Simulation summary

DFT (PBE) predicts that NpPtB2 [R-3m, No. 166] has a volume of the unit cell (hexagonal axes) of 578.9 Å³ and a number of atoms in the cell of 36.

PET-OMat-S (machine-learned potential) predicts that PbCd5S6 [P3m1, No. 156] has a cell volume (12 atoms) of 331.1 Å³.

DFT (r2SCAN) gives FeSb3 [Im-3] a unit cell volume (Z = 8) of 778.6 Å³.

PET-OMAD-S (machine-learned potential) gives Zr5TiC6 [C2/m] a volume of the unit cell (Z = 2) of 294.7 Å³.

rev-vdW-DF2 gives NaSn2As2 [R-3m, No. 166] a unit cell volume (hexagonal axes, 15 atoms) of 392.6 Å³.

DFT (r2SCAN) gives TaMnP [P-62m, No. 189] a unit cell volume (Z = 3) of 119.7 Å³ and a volume per atom of 13.30 Å³.

DFT (r2SCAN) predicts that Sm2Mo2O7 pyrochlore has a unit cell volume of 1126 Å³ and a number of formula units Z of 8.

DFT (PBEsol) predicts that LiGe [Immm, No. 71] has a unit cell volume of 152.9 Å³, a number of atoms in the cell of 8 and a volume per atom of 19.12 Å³.

MACE-MPA-0 (machine-learned potential) gives Fe3CoMn2 [P4/mmm, No. 123] a unit cell volume of 66.73 Å³ and a number of formula units Z of 1.

DFT (r2SCAN) gives KGa(PO4)F [Pna21] a cell volume V of 838.4 Å³ and a number of formula units Z of 8.

SevenNet-0 (machine-learned potential) gives ZrAuIn [P63/mmc] a volume of the conventional unit cell of 126.0 Å³, a number of formula units Z of 2 and a volume per atom of 21.00 Å³.

DFT (r2SCAN) predicts that TiCoNi2Al2 [Amm2, No. 38] has a cell volume of 148.0 Å³ and a number of formula units Z of 2.

DFT (r2SCAN) gives orthorhombic chromium monoboride a cell volume V of 66.16 Å³ and a number of formula units Z of 4.

DFT (r2SCAN) gives RaSb2O6 [P-31m] a unit cell volume (9 atoms) of 147.9 Å³ and a volume per atom of 16.43 Å³.

DFT (PBEsol) predicts that Ba3Se2Po [P-3m1, No. 164] has a unit-cell volume (Z = 1) of 227.6 Å³.

PBE+U predicts that Na2FeP2O7 [P-421m, No. 113] has a volume of the unit cell of 328.3 Å³ and a number of atoms in the cell of 24.

MACE-MPA-0 (machine-learned potential) predicts that Ba2SnTe4 [I4/mmm, No. 139] has a unit cell volume (Z = 2) of 582.4 Å³.

rev-vdW-DF2 predicts that W2S3Te [P2/m] has a cell volume (12 atoms) of 237.4 Å³.

AM05 predicts that BaLaNO [R3m, No. 160] has a unit cell volume (hexagonal axes, 12 atoms) of 235.2 Å³.

DFT (PBEsol) gives hcp La [P63/mmc] a unit-cell volume of 68.97 Å³ and a number of atoms in the cell of 2.

PET-OMat-S (machine-learned potential) gives boron subarsenide (B6As) a cell volume V (hexagonal axes) of 390.9 Å³ and a number of atoms in the cell of 42.

r²SCAN+U predicts that Tl2Ti5O11 [P21/m, No. 11] has a cell volume V of 629.3 Å³, a number of atoms in the cell of 36 and a volume per atom of 17.48 Å³.

DFT (PBE) predicts that Pb2SbVO6 [Amm2, No. 38] has a unit cell volume (Z = 2) of 387.9 Å³.

DFT (r2SCAN) gives Rb2NbSbO6 [P21/m, No. 11] a unit cell volume (Z = 2) of 371.8 Å³.